r2SCAN+rVV10 predicts that Cs2OsCl2F4 (space group Fmmm) has a cell volume V (36 atoms) of 797.8 Å³.
MEAM (force field) predicts that Ag2Cu7 intermetallic (space group I4/mmm) (remark: doubtful: it relaxed to a cell whose proportions differ from the given one's by over 8%) has a unit-cell volume (Z = 2) of 232.7 Å³.
SevenNet-0 (machine-learned potential) predicts that VNbO4 (space group Cmm2) has a conventional cell volume of 140.7 Å³ and a number of atoms in the cell of 12.
AM05 predicts that NiCu (space group P-6m2) has a cell volume of 21.54 Å³ and a number of atoms in the cell of 2.
r2SCAN+D3(BJ) gives H2TeNF5 (space group P21) a cell volume (Z = 2) of 209.7 Å³ and a volume per atom of 11.65 Å³.
r2SCAN predicts that Co2ZnSi (space group P4/mmm) has a unit cell volume (Z = 1) of 43.60 Å³ and a volume per atom of 10.90 Å³.
r2SCAN gives Co2Ni2B (space group Ibam) a unit cell volume of 191.6 Å³ and a number of atoms in the cell of 20.
HSE06 gives CsRbK2ZnAs2 (space group R3m) a unit cell volume (hexagonal axes, Z = 3) of 860.4 Å³.
r2SCAN gives Sr2Mg2Al15 intermetallic (space group R-3m) a volume of the unit cell (hexagonal axes) of 1106 Å³ and a number of formula units Z of 3.
PET-OMAD-S (machine-learned potential) predicts that δ-WN (space group P-6m2) has a unit cell volume (2 atoms) of 20.21 Å³.
r2SCAN+rVV10 predicts that Nb4Ir4Ga2BiSb (space group I-4) has a conventional cell volume (Z = 2) of 458.0 Å³.
HSE06 predicts that LaAlSiO (space group P6_3mc) has a volume of the conventional unit cell of 157.1 Å³, a number of formula units Z of 2 and a volume per atom of 19.64 Å³.
r2SCAN predicts that ScTe (space group P63/mmc) has a volume of the unit cell of 203.1 Å³ and a number of formula units Z of 4.
r2SCAN gives Zr4AuCu intermetallic (space group I422) a unit cell volume of 241.8 Å³, a number of formula units Z of 2 and a volume per atom of 20.15 Å³.
r2SCAN predicts that LaHgGa intermetallic (space group P6_3mc) has a unit cell volume of 151.5 Å³ and a number of formula units Z of 2.
HSE06 gives BiZn2BF4 (space group I-4) a volume of the conventional unit cell (32 atoms) of 681.0 Å³.
MACE-MPA-0 (machine-learned potential) gives Ta2Se8I (space group I422) a unit-cell volume of 1273 Å³ and a number of atoms in the cell of 44.
Stillinger-Weber (force field) gives Cd3Hg2ZnTe6 (space group P3m1) a volume of the conventional unit cell (Z = 1) of 394.1 Å³ and a volume per atom of 32.84 Å³.
HSE06 predicts that GeTaSi2C3Sn (space group Cm) has a volume of the conventional unit cell of 242.8 Å³ and a number of formula units Z of 2.
LDA gives KSnAs (space group P63/mmc) a unit cell volume (6 atoms) of 184.6 Å³.
PET-OMat-S (machine-learned potential) predicts that CoNi2Sn6 intermetallic (space group Immm) has a conventional cell volume (18 atoms) of 365.7 Å³ and a volume per atom of 20.32 Å³.
PET-OMAD-S (machine-learned potential) gives Sb3Se2 (space group R-3m) a unit cell volume (hexagonal axes, 15 atoms) of 402.4 Å³.
r2SCAN gives PtCuSb4 (platinum copper antimonide) (space group P2_1/c) a volume of the unit cell (12 atoms) of 273.1 Å³.
r2SCAN predicts that C15 ZrV2 (space group Fd-3m) has a conventional cell volume of 393.6 Å³ and a number of formula units Z of 8.
HSE06 predicts that YTiGe (yttrium titanium germanide) (space group P4/nmm) has a unit cell volume (Z = 2) of 125.5 Å³.
r2SCAN-L predicts that Pb3SnSe4 (space group P4/mmm) has a cell volume V (8 atoms) of 233.9 Å³.
PBEsol gives Li2MgZn intermetallic (space group F-43m) a unit cell volume (16 atoms) of 270.2 Å³ and a volume per atom of 16.89 Å³.
SevenNet-0 (machine-learned potential) predicts that AgGaO2 (silver gallium oxide) (space group Pna2_1) has a volume of the unit cell of 227.1 Å³ and a number of formula units Z of 4.
r2SCAN+rVV10 gives TlZn3PS3 (space group R3m) a unit cell volume (hexagonal axes, Z = 3) of 512.2 Å³.
r2SCAN predicts that Pb4OSe3 (space group Pmmn) has a unit cell volume of 449.4 Å³ and a number of atoms in the cell of 16.
r2SCAN gives Ca3Ga2O6 (space group Pmc21) a unit cell volume of 530.6 Å³, a number of formula units Z of 4 and a volume per atom of 12.06 Å³.
r2SCAN+U predicts that NaUBrCl4 (space group C2/m) has a unit cell volume (Z = 4) of 1016 Å³ and a volume per atom of 36.29 Å³.